Simulation summary

orthorhombic NbO5RbTi (space group Pnma, #62) by HSE06 => calculated least direct gap 4.61 eV, calculated band gap with spin-orbit coupling 4.42 eV
tetragonal Ba2Ca9Sr (space group P4/mmm, #123) by r2SCAN => field gradient Vzz (Ba) 0.18 ×10²¹ V/m², field gradient's asymmetry (Ba) 0.00, quadrupole coupling size (Ba) 1.04 MHz, highest NQR line (Ba) 0.518 MHz, field gradient Vzz (Sr) -0.31 ×10²¹ V/m², field gradient's asymmetry (Sr) 0.00